DFT results

Calculations on Mg2MnTaO6 (space group P1) (at 600 K) with r2SCAN+U yield a 3rd-order/2nd-order force ratio in percent for thermal displacements with classical statistics of 21, a % of heat-carrying phonon scattering from 4ph processes of 10 and a coherences' conductivity κC as a percentage of total lattice thermal conductivity of 19.
With r²SCAN, we obtain for VMo2B4 (space group Immm) a ⟨q_Bader⟩(V) of 1.33 e, a ⟨q_Bader⟩(Mo) of 0.71 e and a ⟨q_Bader⟩(B) of -0.69 e.